Simulation summary

| crystal | symmetry | case | theory | remark | result |
|---|---|---|---|---|---|
| Sc4RhZnGa2 | R-3m | - | r²SCAN | - | electrons per atom (filled shells, Ga 4s) 1.3; band centre from the Fermi level (filled shells, Ga 4s) -6.81 eV; electrons per atom (filled shells, Ga 4p) 2.8; band centre from the Fermi level (filled shells, Ga 4p) -2.45 eV |
| Ag$_{5}$Cr$_{2}$F$_{12}$ | C2/m | - | r2SCAN+U | - | volume 14 Å³/atom |
| Mg$_{2}$Ni$_{2}$AuZn$_{5}$ | P4/mbm | - | r²SCAN | - | permittivity at 633 nm (ε1) -11; permittivity at 633 nm (ε2) 16 |
| SrPtIn | - | (001) film, about 14 Å thick (on the ordered crystal's own axes), with Cu for the outermost Pt | r²SCAN | - | calculated band gap 0.0 eV |
| YPt$_{2}$ZnGa | I$\bar{4}$m2 | - | r²SCAN | - | plasma frequency 5.56 eV; rms Fermi velocity 6.99 ×10⁵ m/s; resistivity times mean free path 11.5 ×10⁻¹⁶ Ω m²; lowest plasma frequency 4.79 eV; highest plasma frequency 5.90 eV; resistivity times mean free path along best axis 10.1 ×10⁻¹⁶ Ω m² |
| Pd$_{2}$AuSe$_{3}$ | P$\bar{3}$m1 | - | r²SCAN | - | reflectance (450 nm) 62 %; reflectance (550 nm) 62 %; reflectance (633 nm) 62 %; reflectance (650 nm) 61 % |
| η-Ta2N3 | Pnma | - | HSE06+SOC | - | undoped Seebeck coefficient (c, 300 K) 12 μV/K; undoped Seebeck coefficient (c, 600 K) 26 μV/K; undoped Seebeck coefficient (c, 900 K) 44 μV/K |
| SrEuAuSb | F-43m | - | r2SCAN+rVV10 | - | site moments (Eu) 6.90 μB; site moments (Sb) -0.06 μB |
| ZrSn2S2Se4 | C2/m | - | optB86b-vdW | - | calculated band gap 0.2 eV |
| Ba2Cd2P3 | C2/m | - | r2SCAN+rVV10 | - | energy above hull 0.0 meV/atom; cohesive energy 3.45 eV/atom; density 5.27 g/cm³ |
| monoclinic ZrO$_{2}$ | P2$_{1}$/c | (Si$_\text{Zr}$ + C$_\text{O}$) complex | PBE0 | - | binding energy (positive if they attract) (C_O(+3) + Si_Zr(0) → C_O–Si_Zr(+3)) 2.80 eV; binding energy (positive if they attract) (C_O(+2) + Si_Zr(0) → C_O–Si_Zr(+2)) 3.05 eV; binding energy (positive if they attract) (C_O(-2) + Si_Zr(0) → C_O–Si_Zr(-2)) 0.98 eV |
| SrVO$_{2}$(SeO$_{3}$)F | Pbca | Ni$_\text{V}$ defect | r2SCAN with HSE06 band edges | further charges may be stable | zero phonon line (electron capture at charge +1) 2.83 eV; relaxation energy (electron capture at charge +1) 1.03 eV; mean phonon energy (electron capture at charge +1) 55 meV; lower bound on the Huang Rhys factor (electron capture at charge +1) 18.7; classical barrier to nonradiative capture (electron capture at charge +1) 0.79 eV; emission peak if radiative (electron capture at charge +1) 1.80 eV |
| ordered K$_{0.5}$Li$_{0.5}$ZnBr$_{3}$ | C2/c | - | HSE06 | - | calculated least direct gap 4.67 eV; calculated band gap with spin-orbit coupling 4.55 eV; calculated least direct gap with spin-orbit coupling 4.55 eV |
| AgIn$_{4}$AlSe$_{8}$ | P$\bar{4}$2m | at 300 K | r2SCAN+rVV10 | - | lattice thermal conductivity (a) 2.1 W/(m K); lattice thermal conductivity (b) 2.1 W/(m K); lattice thermal conductivity (c) 0.85 W/(m K) |
| Dy$_{2}$CuGe$_{4}$O$_{12}$ | P$\bar{1}$ | - | r²SCAN | - | formation energy -2.3 eV/atom |
| CaMgAu$_{2}$Al | I$\bar{4}$m2 | - | r²SCAN | - | formation energy -0.7 eV/atom |
| RbNa$_{2}$Cu$_{3}$P$_{2}$ | R$\bar{3}$m | - | r²SCAN | - | distance to the next valence band 0.00 eV |
| LaNb$_{2}$N$_{3}$(010) | Immm | LaNb$_{2}$N$_{3}$ termination above LaNb$_{2}$N$_{3}$ | r²SCAN | - | surface energy 1.5 J/m2 |
| AuPO4 | C2/c | (110) surface, ending in half a plane of Au over 2 O, from the bulk band edges | HSE06 | - | surface electron affinity 5.5 eV |
| Mg7Pt2Au2 | Imm2 | - | r²SCAN | - | formation energy -0.6 eV/atom |
| Th$_{3}$N$_{4}$ | R$\bar{3}$m | at 300 K | r²SCAN | - | lattice thermal conductivity within one 100 nm grain (a) 4.2 W/(m K); lattice thermal conductivity within one 100 nm grain (b) 4.2 W/(m K); lattice thermal conductivity within one 100 nm grain (c) 2.8 W/(m K) |
| Na$_{3}$YBr$_{6}$ | P2$_{1}$/c | - | r2SCAN and r2SCAN+rVV10 | - | highest polar longitudinal frequency 241 cm-1 |
| KBa2P5O15 | Pc | - | r²SCAN | - | mean electron effective mass 0.54 m_e |
| Rb$_{2}$K$_{2}$HClBr$_{2}$ | P2/m | - | GGA-PBEsol | - | energy of mixing from K4HClBr2 and Rb4HClBr2 in the P2/m structure 9.360 meV/atom |